According to LDA, orthorhombic BrIN2Ti2 (space group #25) has a cell volume of 109.3 Å³, a number of formula units Z of 1 and a volume per atom of 18.22 Å³.
According to PBE, rhombohedral Hg3Ni2P10 (space group #160) has a volume of the unit cell (hexagonal axes, Z = 3) of 859.5 Å³.
According to LDA, A15 IrV3 has a unit cell volume (Z = 2) of 103.3 Å³ and a volume per atom of 12.91 Å³.
According to PBE, Ta2Si (space group I4/mcm) has a cell volume V of 195.3 Å³ and a number of atoms in the cell of 12.